First-principles data

compound  space group  system  theory  remark  result  lab value
orthorhombic KCaF3  Pnma  -  r²SCAN  -  energy of formation -3.72 eV/atom  -
Ni3N  P-6m2  -  PET-OMat-S (machine-learned potential)  without LO-TO splitting  top optical phonon 520 cm-1  -
CsGaHP3O10  C2  -  HSE06  -  calculated least direct gap 6.95 eV; calculated band gap with spin-orbit coupling 6.88 eV  -
I-42d AgGaSe2(103) on I-42d CuGaTe2(103)  -  -  r²SCAN+rVV10  not checked against measurements  valence offset (film less substrate) -0.80 eV; conduction offset (film less substrate) -0.60 eV  -
Ba2IrO4  I4/mmm  Fe substituting for Ir, 1 in 5  r²SCAN  -  lattice constant a 4.017 Å; lattice constant c 13.35 Å; mean distance from the doped site to its 6 nearest neighbours 2.042 Å; change in volume per atom 0.296 %  -
NiIr7  Fm-3m  -  PBEsol  -  lowest optical phonon at the zone centre (negative if imaginary) 92.05 cm⁻¹  -
RbCu2(SO4)2(OH)·H2O  Cm  -  r²SCAN  -  mean electron mass 37.00 m_e  -
Zr3NbGa2N2  P3m1  -  HSE06  -  density of states within about 0.2 eV of the Fermi level 0.373 states/eV per atom  -
CdAlSiN3  P21  -  PBEsol  -  transverse speed of sound in a polycrystal 4.433 km/s; elastic Debye temperature 654.8 K  -
Sr2CuGaO3S  P4/nmm  H_i  HSE06  -  transition level above valence band (+1/-1) 1.32 eV; transition level below conduction band (+1/-1) 0.74 eV  -
Mg8Ni2Pt  C2/m  -  r²SCAN  -  reflectance (450 nm) 70 %; reflectance (550 nm) 70 %; reflectance (633 nm) 65 %; reflectance (650 nm) 65 %  -
Sb2Te5  C2/m  -  GW (G₀W₀@r²SCAN)  -  calculated least direct gap 0.74 eV; quasiparticle weight at valence top 0.75; quasiparticle weight at conduction bottom 0.76; calculated band gap with spin-orbit coupling 0.53 eV; calculated least direct gap with spin-orbit coupling 0.63 eV  -
Co2NbS3  P21/m  -  r²SCAN+rVV10  -  density 4.84 g/cm³  -
Cu5PuBr12  C2/m  -  r²SCAN+U+rVV10  -  electrons per atom (filled shells, Cu 3d) 9.6; band centre from the Fermi level (filled shells, Cu 3d) -3.24 eV; electrons per atom (filled shells, Pu 6d) 2.2; electrons per atom (filled shells, Pu 5f) 5.1; band centre from the Fermi level (filled shells, Pu 5f) -1.80 eV; electrons per atom (filled shells, Br 4p) 5.3  -
high-temperature Ru2Ge3  -  -  HSE06 + SOC  -  undoped conductivity over relaxation time (a, 600 K) 0.0038 ×10¹⁸ per Ω m s; undoped conductivity over relaxation time (a, 900 K) 0.081 ×10¹⁸ per Ω m s; undoped conductivity over relaxation time (c, 600 K) 0.0090 ×10¹⁸ per Ω m s; undoped conductivity over relaxation time (c, 900 K) 0.19 ×10¹⁸ per Ω m s  -
ZnGaON  Pca21  at 300 K  r²SCAN  -  cubic forces at classical thermal displacements percent of harmonic 17; four phonon percent of heat carrying phonons scattering 6; tunnelling percent of conductivity 1  -
keatite (SiO2)  P43212  (111)-oriented surface  r²SCAN  may be polar  surface energy 2.05 J/m2  SiO2 (amorphous): mean surface energy = 0.259 J/m² (296 K, surface enthalpy, dried precipitated silica gel, heat of solution calorimetry)
RbHg2RuBr8  P-1  -  r²SCAN+rVV10  -  volume 30.4 Å³/atom  -
U2(C2O4)F6·2H2O  C2/c  -  r²SCAN+U  -  mean Bader charge (U) 2.93 e; mean Bader charge (H) 0.65 e; mean Bader charge (C) 1.76 e; mean Bader charge (O) -1.24 e; mean Bader charge (F) -0.75 e  -
Ba2AuGa4Al3  P-4m2  -  r²SCAN  -  volume 22.7 Å³/atom  -
Ti2Pd2InBi  I-42d  (001)-oriented surface, outermost layer half a plane of Pd, subsurface Ti2InBi  r²SCAN  -  calculated gap at face 0.00 eV  -
BiAlIrO6  P-31c  (0001)-oriented surface, outermost layer half a plane of Bi, subsurface 3 O  r²SCAN  -  surface energy 0.71 J/m2  -
NbMo3CN  Imm2  -  rev-vdW-DF2  doubtful: it includes the strain energy of another functional's geometry  energy of formation -0.42 eV/atom  -
Pd2Au  I4/mmm  -  r²SCAN  -  interband ε2 (0.5 eV) 77; interband ε2 (0.75 eV) 53; interband ε2 (1 eV) 40; interband ε2 (1.25 eV) 31; interband ε2 (1.5 eV) 24; interband ε2 (2 eV) 17  -